At the r2SCAN meta-GGA level, orthorhombic ZrFe$_{3}$Ge$_{2}$ (Pnma) shows a density of 7.72 g/cm³, an energy above competing phases of 68 meV/atom, a cohesive energy of 4.85 eV/atom and a states at Fermi level of 0.42 per eV per atom.